## trigonal InSiTe3(0001)/cubic Ge(111) junction
r2SCAN+rVV10 results
ideal work of separation: 0.647 J/m²
shortest nearest-neighbour distance across the interface: 3.39 Å
interface dipole Δ: -0.441 eV

## Fm-3m ZrN(100) on Amm2 BaTiO3(100)
r2SCAN+rVV10 results
shortest nearest-neighbour distance across the interface: 2.08 Å
interface dipole Δ: -2.09 eV

## Sc6MnO12 (R-3)
r2SCAN+U results
E_f: -3.30 eV atom⁻¹

## potassium nitrate phase IV
r2SCAN results
shear modulus μ: 12.9 GPa
elastic modulus (E): 32.4 GPa
negative ratio of transverse to axial strain: 0.26
ρ_calc: 2.40 g/cc
bulk modulus −V(∂P/∂V): 22.1 GPa
universal anisotropy index A^U: 0.28
measured: shear modulus 7.17 GPa, Young's modulus 18.9 GPa, Poisson's ratio 0.32, density 2.109 g/cm³ (specific gravity)

## C10H8Cl2O4 (P-1)
r2SCAN+rVV10 shifted to the HSE06 gap results
long-wavelength limit of the optical refractive index n∞: 1.75
high-frequency dielectric constant ε∞: 3.08
refractive index at 589 nm: 1.80
long-wavelength birefringence: 0.335
birefringence at 589 nm: 0.383
Abbe number: 22

## corundum-type indium oxide, C_O
HSE06 results
remark: further charges may be stable
transition level ε(+/-) measured from the VBM: 2.67 eV
transition level ε(+/-) measured down from the CBM: 0.07 eV

## SnPb2CaSe4 (P2/m)
r2SCAN+rVV10 results
closest Ca–Se contact distance: 2.97 Å
closest Sn–Se contact distance: 2.99 Å
closest Pb–Se contact distance: 3.06 Å

## WNbSi (Pnma)
r2SCAN results
EFG Vzz (Si): -1.64 ×10²¹ V/m²
(Vxx − Vyy)/Vzz at the Si site: 0.99

## Ba17HgSb6(BO3)6 (P31m)
HSEsol results
magnetic moment: 0.00 μB/atom

## Ag5Ca2 (Ibam)
r2SCAN results
imaginary part of the interband dielectric function at 3 eV: 3.2
imaginary part of the interband dielectric function at 5 eV: 4.0

## CdCo3N (Pm-3m)
r2SCAN + SOC results
m_orb(Co) for M ∥ a: 0.042 Bohr magnetons
m_orb(N) for M ∥ a: 0.003 Bohr magnetons

## RhCu3F8 (C222)
r2SCAN results
magnetic moment: 0.17 μB/atom

## PtPd2La2 (Immm)
r2SCAN results
unscreened free-carrier plasma energy ħω_p: 4.05 eV
minimum principal-axis bare plasma energy ħω_p,min: 3.67 eV
lowest plasmon energy: 10.98 eV
solar absorptance αs (opaque): 49 %
visible light transmittance of a 10 nm film: 34 %
width of the hyperbolic frequency range: 0.00 eV

## V4Ni2O9(11-2) (Cc)
r2SCAN+rVV10 results
surface formation energy: 1.56 J/m²

## rutile GeO2 (P42/mnm), Sb on Ge's site next to a vacancy of O
r2SCAN results
remark: at or just beyond a band edge in HSE06
transition level ε(+/0) measured from the VBM: 2.97 eV

## InSc8S4 (I4/m)
r2SCAN results
bulk modulus K: 81 GPa

## La4Ni3Sb8 (P-4m2)
r2SCAN+rVV10 results
La 5d partial density of states at the Fermi level per eV per La atom: 0.51
La 4f partial density of states at the Fermi level per eV per La atom: 0.10
Ni 3d partial density of states at the Fermi level per eV per Ni atom: 0.93
Sb 5s partial density of states at the Fermi level per eV per Sb atom: 0.027
Sb 5p partial density of states at the Fermi level per eV per Sb atom: 0.42

## Bi4Au4Ba (I4/m), using the CaAu4Bi4 cell parameters
PBEsol results
remark: doubtful
mean nearest-neighbour distance: 2.850 Å

## Ta(110) deposited on ZrN(001)
r2SCAN+rVV10 results
ideal work of separation: 3.32 J/m²
work of adhesion (capped at twice the metal surface energy): 3.32 J/m²
Young's contact angle: 81 deg
interface distance d_int: 2.19 Å

## Sn2In2LaBa (P-3m1), recoil-free γ-ray resonance absorption by tin-119
r2SCAN results
Sn isomer shift relative to CaSnO3 or SnO2: 1.98 mm/s
quadrupole splitting ΔEQ of Sn: -0.24 mm/s
EFG Vzz (Sn): 2.87 ×10²¹ V/m²
(Vxx − Vyy)/Vzz at the Sn site: 0.00

## Ga4Co5Nb (P4/mmm)
r2SCAN results
Nb 4d PDOS per atom integrated over occupied states: 4.3
DOS-weighted average of E − EF over occupied Nb 4d states: -2.57 eV
Co 3d PDOS per atom integrated over occupied states: 7.9
DOS-weighted average of E − EF over occupied Co 3d states: -2.03 eV
Ga 4s PDOS per atom integrated over occupied states: 1.1
DOS-weighted average of E − EF over occupied Ga 4s states: -7.70 eV

## AgGa(SeO4)2 (C2/m)
r2SCAN results
electron polaron coupling constant α: 2.26
polaron binding energy for electrons: 102 meV
polaronic electron mass: 0.66 m₀
hole–LO-phonon Fröhlich coupling αh: 8.60
average LO phonon energy: 44 meV

## Cu2SrO4 (I41/a)
r2SCAN results
bulk modulus K: 123 GPa

## Sc3Rh3Ga8 (Immm)
r2SCAN results
density of states at the Fermi level: 0.49 per eV per atom

## uranium diarsenide (UAs2) (Pnma)
PBEsol+SOC results
magnetic moment: 0.53 μB/atom

## Al2MoTi8 (C2/m)
r2SCAN results
magnetic moment: 0.00 μB/atom

## VAs2O7 (P21)
r2SCAN+U shifted to the HSE06 gap results
energy at which direct absorption first reaches 1 per micrometre: 3.14 eV
calculated absorption threshold measured from the band-gap energy: 0.05 eV
energy at which direct absorption first reaches 10 per micrometre: 4.58 eV
α_dir(589 nm): 0.00 per μm
ideal solar conversion efficiency of a 0.5 micron thick PV cell without phonon-assisted absorption: 1.9 %

## AgTlB2Br8 (R-3)
r2SCAN+rVV10 results
avg. Bader charge (Tl): 0.75 e
avg. Bader charge (Ag): 0.56 e
avg. Bader charge (B): 1.50 e
avg. Bader charge (Br): -0.54 e

## PaBeCsSe4 (P21/m)
r2SCAN+rVV10 results
calculated min. direct gap: 0.86 eV
calculated Eg^SOC: 0.66 eV

## RhSc3O6 (R-3), at a temperature of 300 K
r2SCAN results
frequency ω at which the normalized cumulative κL of 100 nm grains reaches 50%: 115 cm-1
frequency ω at which the normalized cumulative κL of 100 nm grains reaches 90%: 260 cm-1

## PaLaBa2O6 (P21/c)
HSE06 results
calculated energy gap: 5.30 eV

## NiCo5Fe2 (I4/mmm), neutral V_Ni, simulation box of 32 atoms
r2SCAN results
remark: doubtful: two programs disagree under PBEsol
density of states N(E) averaged over approximately EF ± 0.4 eV: 0.727 states/eV per atom
spin polarization near the Fermi level: -64.74 %